Computed values

Q: What does r²SCAN give for orthorhombic ScMoN$_3$ [No. 26]?
A: The lowest ω$_{opt}$(Γ) (< 0 if imaginary) is 98.71 1/cm.